Simulation summary

| Formula | Space group | Theory | Remark | Result |
|---|---|---|---|---|
| MnAl3 | P42/mnm, #136 | DFT-r2SCAN | - | total spin moment 0.00 μB per formula unit |
| Mn2Pd6Au | Fmmm, #69 | DFT-r2SCAN | - | net magnetic moment 0.00 μB per formula unit |
| Cu5Sn4 | C2, #5 | DFT-r2SCAN | - | net moment 0.00 μB per formula unit |
| TlInCl2 | Fm-3m, #225 | r2SCAN+rVV10 | - | magnetic moment 0.00 μB/formula unit |
| α-Ga2O3 | R-3c | DFT-r2SCAN | - | net magnetic moment per formula unit 0.00 μB |
| Hg3TeI2 | P1, #1 | rev-vdW-DF2 | - | net magnetic moment per formula unit 0.00 μB |
| MgNdPtGe2 | I-4m2 | DFT-HSE06 | another spin order may be lower | net magnetic moment per formula unit 3.05 μB |
| PtAu2CrO6 | Pc, #7 | r2SCAN+U | the magnetic order is undecided | net magnetic moment 2.06 μB/formula unit |